First-principles data

DFT (r2SCAN) gives orthorhombic Hf4Sc2O11 (space group Amm2) a net moment per formula unit of 0.00 μB. DFT (r2SCAN) predicts that monoclinic Mo8Ta3Sc9Ge4Si12 (space group Pm) has a total spin moment of 0.00 μB/formula unit. DFT (PBEsol) predicts that Heusler MnNi2Sn (space group Fm-3m) has a total magnetic moment of 3.95 μB per formula unit. DFT (r2SCAN) predicts that Rb2CoF4 (space group I4/mmm) (remark: other calculations of this phase find no net moment) has a total magnetization per formula unit of 3.00 μB. DFT (r2SCAN) predicts that BiRuO4 (space group P-1) has a total spin moment of 0.00 μB per formula unit. r2SCAN+rVV10 predicts that shandite Sn2Ni3S2 has a total magnetic moment per formula unit of 0.00 μB. DFT (r2SCAN) predicts that hexagonal Ir3PuB2 (space group P6/mmm) has a total magnetic moment per formula unit of 0.00 μB. hybrid DFT (HSE06) predicts that tetragonal Si35C37 (space group P-42m) has a magnetic moment of 0.00 μB per formula unit. DFT (r2SCAN) predicts that monoclinic VNaSe2O8 (space group C2/m) has a total magnetic moment per formula unit of 0.00 μB. r2SCAN+U gives tetragonal molybdenum dioxide (MoO2) (space group I4/m) a magnetic moment of 2.00 μB/formula unit. DFT (r2SCAN) gives orthorhombic Rh3Te8 (space group P21212) a net magnetic moment of 0.00 μB per formula unit. DFT (r2SCAN) gives hexagonal iron monotelluride (FeTe) (space group P63/mmc) (remark: other calculations of this phase find no net moment) a magnetic moment per formula unit of 2.79 μB. DFT (r2SCAN) predicts that rhombohedral W2ZnLa2Ba2O12 (space group R-3) has a net magnetic moment of 0.00 μB per formula unit. DFT (r2SCAN) gives tetragonal Pb4Sc10C3 (space group I4/mmm) a total magnetic moment per formula unit of 0.00 μB. DFT (PBEsol) gives WPd2 (space group Immm) a net moment per formula unit of 0.00 μB. DFT (PBE) predicts that Rb4CuPBr3 (space group P-6m2) has a magnetic moment per formula unit of 0.10 μB. r2SCAN+U gives triclinic V4Co3CaO12 (space group P1) (remark: the magnetic order is undecided) a total spin moment per formula unit of 0.00 μB. r2SCAN+rVV10 gives monoclinic Pb2RbCsBr6 (space group Pm) a total magnetic moment of 0.00 μB per formula unit. LDA+U+SOC predicts that tetragonal Zn2Ag2Eu (space group I4/mmm) (remark: another spin order may be lower) has a magnetic moment of 7.17 μB per formula unit. DFT (r2SCAN) gives rhombohedral Zr2ZnFeO6 (space group R3) (remark: another spin order may be lower) a total magnetization of 4.0 μB per formula unit. DFT-LDA predicts that orthorhombic FePdSrAs2 (space group F222) has a magnetic moment per formula unit of 0.00 μB. r2SCAN+rVV10 predicts that monoclinic GeSb2Se6 (space group P21/m) has a magnetic moment of 0.00 μB per formula unit. DFT (r2SCAN) gives HgSi4C4 (space group P3m1) a magnetic moment of 0.00 μB per formula unit. DFT (r2SCAN) predicts that cubic ScHO (space group F-43m) has a total spin moment of 0.00 μB/formula unit. DFT (r2SCAN) gives orthorhombic Co4LaSi (space group Cmmm) a net magnetic moment of 0.00 μB per formula unit. hybrid DFT (HSE06) predicts that hexagonal Sc4Au3AgO8 (space group P63/mmc) has a magnetic moment of 0.00 μB/formula unit. r2SCAN+rVV10 gives CdBeSe2 (space group I-42d) a magnetic moment of 0.00 μB/formula unit. DFT (PBE) predicts that tetragonal Co2Zr9P4 (space group P4/mbm) has a magnetic moment of 0.01 μB per formula unit. HISS predicts that tetragonal TaGdNaKO5 (space group P4/nmm) has a magnetic moment of 7.00 μB per formula unit. hybrid DFT (HSE06) predicts that rock-salt BaSe (space group Fm-3m) has a total magnetic moment of 0.00 μB/formula unit. DFT (r2SCAN) predicts that tetragonal Ca4GeSbF (space group I4mm) has a magnetic moment of 0.00 μB per formula unit. rev-vdW-DF2 gives GaTeCl (space group Pnnm) a total spin moment per formula unit of 0.00 μB.